formula	symmetry	theory	result
Cd5 S1 Se1 Te3	R3m	MACE-MPA-0 (machine-learned potential)	unit-cell volume (hexagonal axes) 998.2 Å³; number of formula units Z 3
Al1 Cu3 Te4	I-42m	DFT (PBEsol)	volume of the unit cell 409.2 Å³; number of atoms in the cell 16
S1 Zn1	I4/m	DFT (PBEsol)	cell volume (16 atoms) 366.7 Å³
Nb2 O5	Pbam	DFT (PBEsol)	cell volume 241.4 Å³; number of atoms in the cell 14
Ag1 F1 Sr1 Te1	P4/nmm	r2SCAN meta-GGA	cell volume V 182.0 Å³; number of atoms in the cell 8; volume per atom 22.75 Å³
Cd1 Hg3 Mg2 Sc6	Cmmm	r2SCAN meta-GGA	unit cell volume 524.9 Å³; number of formula units Z 2
H2GaCl5	P1	SevenNet-l3i5+D3(BJ) (machine-learned potential)	unit cell volume 191.0 Å³; number of formula units Z 1
ScBiO4	I-4	r2SCAN meta-GGA	volume of the unit cell 320.3 Å³; number of formula units Z 2
Ca1 Sn3 Sr1	Cmcm	r2SCAN meta-GGA	volume of the unit cell 649.6 Å³; number of atoms in the cell 20
ordered Tl2Se2.5Te0.5	I4/m	DFT (PBEsol)	unit cell volume (20 atoms) 533.3 Å³
Cs4 Cu1 K1 O2 S1	P4/mmm	MACE-MPA-0+D3(BJ) (machine-learned potential)	cell volume V 300.2 Å³; number of formula units Z 1
H1 Ta1	P42/mmc	r2SCAN meta-GGA	volume of the unit cell 41.48 Å³; number of atoms in the cell 4
Zn2SeS	P-4m2	Stillinger-Weber (force field)	cell volume V 85.91 Å³; number of atoms in the cell 4; volume per atom 21.48 Å³
CaH2	Fm-3m	vdW-DF-C09	conventional cell volume 155.7 Å³; number of formula units Z 4
Co1 Nb2 Ru1	P4/mmm	DFT (PBEsol)	cell volume (Z = 1) 58.37 Å³
In	I4/mmm	rev-vdW-DF2	unit-cell volume 53.60 Å³; number of atoms in the cell 2
SrCaPt3O8	R3m	MACE-MPA-0 (machine-learned potential)	unit cell volume (hexagonal axes, 39 atoms) 550.8 Å³
Ca1 Cu1	Cmcm	SevenNet-l3i5 (machine-learned potential)	conventional cell volume (8 atoms) 190.1 Å³
Ag2 O11 Ta4	R-3c	MACE-MPA-0 (machine-learned potential)	volume of the unit cell (hexagonal axes, 102 atoms) 1274 Å³
Al1 O6 Sb1 W1	P3	r2SCAN meta-GGA	unit cell volume 118.9 Å³; number of atoms in the cell 9
Ga2 Mg1	Fd-3m	DFT (PBEsol)	cell volume (24 atoms) 443.0 Å³; volume per atom 18.46 Å³
As1 Sb1 U1	P4/nmm	r2SCAN+rVV10	unit cell volume (6 atoms) 146.9 Å³
zinc-blende CuCl	-	PBEsol+D3(BJ)	unit cell volume 143.9 Å³; number of formula units Z 4
Ga1 In3 N6 Sc2	P3m1	DFT (PBEsol)	unit cell volume (Z = 1) 138.7 Å³; volume per atom 11.56 Å³
Al1 Ca1 O4 Y1	I4mm	DFT (PBE)	unit cell volume (Z = 2) 160.3 Å³
NpTaO4	P2/c	r2SCAN meta-GGA	cell volume (12 atoms) 159.8 Å³
LuNi3Si2	P6/mmm	PET-OMAD-S (machine-learned potential)	conventional cell volume 79.49 Å³; number of formula units Z 1; volume per atom 13.25 Å³
CsLiIn2Cl8	R-3	r2SCAN+rVV10	unit cell volume (hexagonal axes, 36 atoms) 984.2 Å³
ordered Ba0.5Sr0.5Au2	C2/m	HISS	cell volume (12 atoms) 329.3 Å³
Cs1 K1 Pb1 Zn1	Ama2	HSE06 hybrid DFT	volume of the unit cell (Z = 4) 677.6 Å³; volume per atom 42.35 Å³
PbZnTe2	Amm2	r2SCAN+rVV10	unit cell volume 237.8 Å³; number of atoms in the cell 8
Co2 Ge1	P-62m	r2SCAN+rVV10	volume of the unit cell (Z = 3) 103.7 Å³; volume per atom 11.52 Å³